PtCoTi2 (P4/mmm); DFT (r2SCAN); Ti 3d partial density of states at the Fermi level per eV per Ti atom: 0.86; Co 3d partial density of states at the Fermi level per eV per Co atom: 0.26; Pt 5d partial density of states at the Fermi level per eV per Pt atom: 0.15